Simulation summary

Task: estimate the DFT-r2SCAN result for Dy2Pd2Pb (P4/mbm).
Answer: 6p orbital population per Pb atom (occupied states) 2.8 and barycentre of the filled part of the Pb 6p band referenced to the Fermi energy -2.56 eV